First-principles data

Formula & Space group & System & Method & Remark & net magnetization [μ_B/atom] \\
\hline
InPF6 & R-3 & - & r2SCAN meta-GGA & - & 0.00 \\
hexagonal Sc$_6$FeTe$_2$ & P$\bar{6}$2m & - & r2SCAN meta-GGA & - & 0.24 \\
trigonal Ti$_4$Al$_2$O & P$\bar{3}$m1 & - & r2SCAN meta-GGA & - & 0.00 \\
monoclinic LiC$_2$O$_2$ & C2/m & - & rev-vdW-DF2 & - & 0.00 \\
FePtSi & P63/mmc & on the lattice of FeNiSi & PBEsol+SOC & - & 0.06 \\
monoclinic Cs$_3$ScNp$_2$Te$_6$ & C2/m & - & r2SCAN+rVV10 & - & 0.67 \\
rhombohedral Co$_3$Cu & R$\bar{3}$m & - & r2SCAN meta-GGA & - & 1.35 \\
K2Pt3SnSe6 & R-3m & - & r2SCAN+rVV10 & - & 0.00 \\
orthorhombic Zr$_6$FeZn$_5$ & Immm & - & r2SCAN meta-GGA & - & 0.03 \\
orthorhombic Ir$_3$O$_5$ & Pmn2$_1$ & - & r2SCAN meta-GGA & the magnetic order is undecided & 0.00 \\
tetragonal MnFe$_6$Co & P4/mmm & - & DFT (PBEsol) & - & 2.00 \\
SrLa2Ru & P-3m1 & - & r2SCAN meta-GGA & - & 0.06 \\
monoclinic ordered In$_{0.5}$GaAl$_{0.5}$O$_3$ & Cm & - & r2SCAN meta-GGA & - & 0.00 \\
monoclinic Fe$_8$Ga$_2$Sn & C2/m & - & r2SCAN meta-GGA & - & 1.89 \\
tetragonal La$_5$Ga$_2$Bi & I4/mcm & - & r2SCAN meta-GGA & - & 0.12 \\
orthorhombic V$_{12}$Ge$_3$P & Pmmm & - & r2SCAN meta-GGA & - & 0.04 \\
triclinic copper metavanadate & P$\bar{1}$ & - & r2SCANh & the magnetic order is undecided & 0.11 \\
Sc₂Te₆Tl₃U & C2/m & - & r2SCAN+rVV10 & - & 0.00 \\
full-Heusler Fe2NbGa & Fm-3m & - & r2SCAN meta-GGA & - & 0.00 \\
tetragonal Co$_2$Ni$_4$Ga$_2$C & P4/mmm & - & r2SCAN meta-GGA & - & 0.00 \\
tetragonal hafnium oxynitrate & I$\bar{4}$ & - & r2SCAN+rVV10 & - & 0.00 \\
hexagonal barium titanium sulfide & P6$_3$cm & - & r2SCANh & - & 0.00 \\
rhombohedral Li$_2$PuPd$_2$P$_2$ & R$\bar{3}$m & - & r2SCAN meta-GGA & - & 0.69 \\
monoclinic Cd$_2$Ru$_3$O$_8$ & C2/m & - & HSEsol & - & 0.31 \\
hexagonal Mn$_3$AlB & P6$_3$/mmc & - & r2SCAN meta-GGA & - & 1.83 \\
NiRh2Ir9 & P4/mmm & - & r2SCAN meta-GGA & - & 0.17 \\
hexagonal ZrRu$_2$O$_6$ & P6$_3$/mcm & - & r2SCAN meta-GGA & - & 0.00 \\
NpCl3 & P63/m & +1.5% uniaxial strain along [0001], other dimensions held & HSE06 hybrid DFT & - & 1.00 \\
monoclinic Si$_3$P$_4$ & C2/m & - & HSE06 hybrid DFT & - & 0.00 \\
monoclinic Ba$_3$Sr$_6$Ca$_2$ & C2/m & - & r2SCAN meta-GGA & - & 0.00 \\
tetragonal SrPt$_4$Si$_4$ & I422 & - & r2SCAN meta-GGA & - & 0.00 \\
tetragonal Ir$_5$Zn$_2$GaAl$_2$ & P4/mmm & - & DFT (PBEsol) & - & 0.00 \\